compound, symmetry, system, method, remark, result
beta-sodium gallate, -, -, DFT-HSE06, -, lattice thermal conductivity in its best direction at 300 K by the Boltzmann equation in HSE06 10.79 W/(m K)
CuHg2AlS4, "I-4, #82", -, DFT-HSE06, -, lattice thermal conductivity in its best direction at 300 K by the Boltzmann equation in HSE06 1.40 W/(m K)
tetragonal spinel cobalt manganite, -, temperature: 300, DFT-HSE06, without scattering by spins, lattice thermal conductivity in its best direction at 300 K by the Boltzmann equation in HSE06 22.30 W/(m K); mean lattice thermal conductivity with one isotope of each element at 300 K by the Boltzmann equation in HSE06 18.99 W/(m K); lattice thermal conductivity along a at 300 K by the Boltzmann equation in HSE06 22.30 W/(m K); lattice thermal conductivity along b at 300 K by the Boltzmann equation in HSE06 22.30 W/(m K); lattice thermal conductivity along c at 300 K by the Boltzmann equation in HSE06 12.35 W/(m K)
YScNi2Sb2, P-4m2, temperature: 300, DFT-HSE06, -, lattice thermal conductivity in its best direction at 300 K by the Boltzmann equation in HSE06 9.22 W/(m K); mean lattice thermal conductivity with one isotope of each element at 300 K by the Boltzmann equation in HSE06 9.02 W/(m K); share of the heat-carrying phonons' scattering that is by four-phonon collisions at 300 K by the Boltzmann equation in HSE06 6.8 %; free path beyond which half of the heat is carried at 300 K by the Boltzmann equation in HSE06 26.8 nm; lattice thermal conductivity along a at 300 K by the Boltzmann equation in HSE06 9.22 W/(m K); lattice thermal conductivity along b at 300 K by the Boltzmann equation in HSE06 9.22 W/(m K)
Mg2SbN3, C2/m, "temperature: 300, grain: 50", DFT-HSE06, -, lattice thermal conductivity in its best direction at 300 K by the Boltzmann equation in HSE06 15.33 W/(m K); mean lattice thermal conductivity with one isotope of each element at 300 K by the Boltzmann equation in HSE06 14.71 W/(m K); share of the heat-carrying phonons' scattering that is by four-phonon collisions at 300 K by the Boltzmann equation in HSE06 3.9 %; free path beyond which half of the heat is carried at 300 K by the Boltzmann equation in HSE06 88.0 nm; lattice thermal conductivity along a at 300 K by the Boltzmann equation in HSE06 15.33 W/(m K); lattice thermal conductivity along b at 300 K by the Boltzmann equation in HSE06 15.04 W/(m K)